Calculated properties

At the r2SCAN meta-GGA level, PtCo₂Fe (I4/mmm, No. 139) shows a distance to the convex hull of 99 meV per atom, a cohesive energy of 5.06 eV atom⁻¹, a density of states at the Fermi level of 0.71 per eV per atom, a bare electronic specific heat coefficient γ of 6.68 mJ/(mol K²), a theoretical density of 12.32 g cm⁻³ and a formation energy with SOC of -0.107 eV atom⁻¹.

At the r2SCAN+rVV10 level, SnIn₂CaTe₄ (P2/m, No. 10) shows a Cv (T = 50 K) of 123.2 J/(mol K), a Cv (T = 100 K) of 172.0 J/(mol K), a Cv (T = 200 K) of 192.0 J/(mol K), a Cv (T = 298 K) of 196.0 J/(mol K), a Cv (T = 600 K) of 198.4 J/(mol K) and a Cv (T = 1000 K) of 199.2 J/(mol K).

At the PBEsol+DMFT level, MoSrPO₂ (P4/mmm, No. 123) (at 16 GPa) shows a Sommerfeld constant of 4.265 mJ/(mol K²).

At the GGA-PBEsol level, Ga₃P₂Sb (Imm2, No. 44) shows a lowest zone-center optical phonon frequency (negative if imaginary) of 65.05 cm⁻¹, an average linear thermal expansion coefficient at 300 K of 5.657 10⁻⁶/K, a Grüneisen parameter at 300 K of 0.727, a heat capacity at constant pressure (300 K) of 136.02 J/(mol K) and a S(298.15 K) of 183.36 J/(mol K).